FePt4 in I4/m was studied in r2SCAN meta-GGA, where its lowest optical-branch frequency at the BZ center (negative for an imaginary mode) equals 92.72 cm-1. Within r2SCAN+U, the NiSb2F8 (001) surface in C2/c (F-terminated, with F beneath) is found to have a F surface-atom displacement along the outward normal, referenced to the slab center of -0.51 Å. Within r2SCAN meta-GGA, CsKPdC2 in P41212 (temperature: 300) is found to have a lattice contribution to the c-axis thermal conductivity at 300 K from Boltzmann transport theory at the r2SCAN level of 0.41 W m⁻¹ K⁻¹. amorphous Cu51La49 was studied in r2SCAN meta-GGA (remark: a learned potential made the glass), where its cv (harmonic, 500 K) equals 0.246 J g⁻¹ K⁻¹ and its cv (harmonic, 600 K) equals 0.247 J g⁻¹ K⁻¹. FeNi2S4 in C2/m (on the lattice of FeV2S4) was studied in r2SCAN meta-GGA (remark: doubtful), where its DOS near EF (about ±0.2 eV) equals 0.371 states/eV per atom, its spin polarization around the Fermi energy equals -75.74 %, its G_VRH equals 40.17 GPa, its modulus of elasticity (Hill average) equals 103.3 GPa, its max. atomic spin moment ms equals 3.447 μ_B and its Poisson's ratio (Hill) equals 0.286. Within r2SCAN with spin–orbit coupling, CsLiMoBr6 in C2 is found to have an orbital magnetic moment of molybdenum with spins along [0.46 0 1] of -0.126 μ_B and a Mo orbital moment for magnetization along the b axis of -0.110 μ_B. Cd5ZnSe2Te4 in P3m1 was studied in HSE06 hybrid DFT, where its volume equals 32.1 Å³/atom. Within HSE06 hybrid DFT, ordered Hg0.25Zn0.75S0.75Te0.25 in R3m (remark: doubtful: it includes the strain energy of another functional's geometry) is found to have a heat of formation of -0.62 eV/atom. SrMg3Zn2 in P6/mmm was studied in r2SCAN meta-GGA, where its elastic stiffness C11 equals 62.8 GPa, its elastic stiffness C12 equals 23.3 GPa, its elastic stiffness C13 equals 29.6 GPa, its elastic stiffness C33 equals 72.3 GPa and its elastic stiffness C44 equals 32.2 GPa. Cu3AuAl2 in C2/m was studied in r2SCAN meta-GGA, where its spectral extent of optical hyperbolicity equals 0.00 eV and its mean imaginary part of the interband dielectric function from 800 to 2500 nm equals 43. Nb6Co7 μ phase (+2% uniaxial strain along [0001]) was studied in DFT (PBEsol), where its DOS near EF (about ±0.4 eV) equals 1.317 states/eV per atom, its energy relative to the unstrained structure equals 4.952 meV per atom and its uniaxial stress σ (positive in tension) equals 6.102 GPa. Within r2SCAN+rVV10 shifted to the HSE06 gap, Dy(H2PO2)3 in C2/m is found to have a static refractive index n(0) of 1.61, a high-frequency dielectric constant ε∞ of 2.58, a n(589 nm) of 1.62, an optical birefringence (λ → ∞) of 0.031, a refractive-index anisotropy at 589 nm of 0.032 and a V-number of 58. a Fm-3m MgS(100)/Cmce LaOS(110) junction was studied in r2SCAN+rVV10, where its work of separation W_sep equals 0.56 J/m^2, its shortest distance across the interface equals 2.52 Å and its interfacial dipole energy equals 0.72 eV. Conduction electrons in ordered HfSe1.5S1.5 in Pm was studied in r2SCAN with spin–orbit coupling (remark: The undoped crystal's own electrons and holes change the coefficient by 10 μV/K or more up to 10¹⁹ per cm³ at 900 K, and the second set's often at heavier doping and lower temperature too. Those values hang on the gap, and on giving electrons and holes the same relaxation time. r2SCAN usually makes a gap too narrow. HSE06 gives these bands a gap of 1.21 eV), where its thermopower S with 1e+18 carriers/cm³ at 300 K equals -578 uV/K, its thermopower S with 1e+19 carriers/cm³ at 300 K equals -382 uV/K, its thermopower S with 1e+20 carriers/cm³ at 300 K equals -202 uV/K and its thermopower S with 1e+21 carriers/cm³ at 300 K equals -57 uV/K. Within rev-vdW-DF2, ordered In1.5Ga0.5Te5 in Cm is found to have an E_mix (ref. Ga2Te5 and In2Te5, both Cmc21) of 2.541 meV per atom. YTiGa in P4/nmm was studied in r2SCAN meta-GGA, where its Ti–Ga nearest-neighbor distance equals 2.76 Å and its Y–Ga nearest-neighbor distance equals 3.04 Å. Within r2SCAN meta-GGA, Y4RuRh in C2/c is found to have an electronic DOS at the Fermi energy of 0.63 per eV per atom. Within r2SCAN meta-GGA, La2CuBi4 in P-4m2 is found to have a plasma frequency anisotropy ωp,mid/ωp,max along the principal axes of 1, an integrated solar absorptance A_sol of an optically flat surface of 44 %, a visible light transmission (VLT) at 200 nm film thickness of 0.00 %, a plasmonic quality factor −ε1/ε2 at 555 nm of 0.00, a reflectance (555 nm) of 41 % and a reflectivity difference ΔR between polarisations at λ = 555 nm of 5 points. C10H6Cu3N16O4 in P2_1/c was studied in r2SCAN+rVV10, where its Néel temperature TN equals 8.8 K, its mean-field transition temperature TMF equals 47 K, its Curie-Weiss temperature θCW equals -9.9 K, its magnon band width equals 35 meV and its maximum magnon velocity equals 9.5 km/s. MgZr3Ir4 in R-3m was studied in r2SCAN meta-GGA, where its principal EFG component Vzz at the Mg site equals 0.24 ×10²¹ V/m², its Mg-site field-gradient asymmetry parameter equals 0.00, its modulus of the magnesium nuclear quadrupole coupling e²Qq/h equals 1.16 MHz and its highest zero-field quadrupole resonance frequency of the Mg nuclei equals 0.347 MHz. Within r2SCAN with spin–orbit coupling, NaAc2NbO6 in P2_1/c is found to have a valence-band spin splitting Δv of 0.00 meV, a valence-band linear Rashba/Dresselhaus spin-splitting coefficient of 0.00 eV Å, a conduction-band spin splitting of 0.00 meV and a SOC-induced spin-splitting parameter α (conduction band) of 0.00 eV Å. Conduction electrons in SrMgBiF in P4/nmm was studied in r2SCAN with spin–orbit coupling (remark: The undoped crystal's own electrons and holes change the coefficient by 10 μV/K or more up to 10¹⁸ per cm³ at 900 K, and the second set's often at heavier doping and lower temperature too. Those values hang on the gap, and on giving electrons and holes the same relaxation time. r2SCAN usually makes a gap too narrow. HSE06 gives these bands a gap of 0.78 eV), where its maximum PF/τ at 300 K equals 7.1 ×10¹⁰ W/(m K² s), its maximum PF/τ at 600 K equals 22 ×10¹⁰ W/(m K² s) and its maximum PF/τ at 900 K equals 42 ×10¹⁰ W/(m K² s). the Ti6C2O (210) surface in P4_2/mnm was studied in r2SCAN meta-GGA, where its electron work function equals 3.87 eV. Within r2SCAN with spin–orbit coupling, conduction electrons in defect chalcopyrite zinc gallium telluride in I-4 is found to have a largest ratio of power factor to scattering time at 300 K with a thermopower of at least 100 μV/K in magnitude of 8.8 ×10¹⁰ W/(m K² s) and a largest ratio of power factor to scattering time at 600 K with a thermopower of at least 100 μV/K in magnitude of 35 ×10¹⁰ W/(m K² s). amorphous Ga15Sb10Te75 was studied in a learned potential, where its ρ equals 5.658 g/cc, its number density of atoms equals 28.792 atoms/nm³ and its average coordination equals 2.803. Within r2SCAN meta-GGA, ZrNi4B4 in P4_2/nmc is found to have a modulus of the nickel nuclear quadrupole coupling e²Qq/h of 8.29 MHz, a highest zero-field quadrupole resonance frequency of the Ni nuclei of 4.17 MHz, a principal EFG component Vzz at the B site of -0.86 ×10²¹ V/m², a B-site field-gradient asymmetry parameter of 0.05, a modulus of the boron nuclear quadrupole coupling e²Qq/h of 0.840 MHz and a highest zero-field quadrupole resonance frequency of the B nuclei of 0.420 MHz. Within r2SCAN meta-GGA, W2IrPt in Pmm2 is found to have an electronic DOS at the Fermi energy of 0.44 per eV per atom. C10H8N8 in P-1 was studied in r2SCAN+rVV10, where its mean Bader effective charge QB of C equals 0.65 e, its mean Bader effective charge QB of H equals 0.20 e and its mean Bader effective charge QB of N equals -1.02 e. Within r2SCAN+rVV10, R-3m NaHF2(01-12) on Fm-3m MgS(100) is found to have a work of separation W_sep of 0.481 J/m^2, a shortest distance across the interface of 2.01 Å and an interfacial dipole energy of -1.83 eV. TiSb3S8 in R-3m was studied in r2SCAN+rVV10, where its lattice vibrational free energy at 50 K equals 36 meV per atom, its lattice vibrational free energy at 100 K equals 32 meV per atom, its lattice vibrational free energy at 200 K equals 15 meV per atom, its lattice vibrational free energy at 298 K equals -12 meV per atom, its lattice vibrational free energy at 600 K equals -138 meV per atom and its lattice vibrational free energy at 1000 K equals -363 meV per atom. α-perfluoromethane (at 2 GPa) was studied in rVV10, where its lowest optical-branch frequency at the BZ center (negative for an imaginary mode) equals 60.92 cm-1. Within r2SCAN+rVV10, Pbca HfO2(010) on P4/mmm Ca3BN3(110) is found to have a work of separation W_sep of 1.76 J/m^2, a shortest distance across the interface of 2.05 Å and an interfacial dipole energy of 3.12 eV.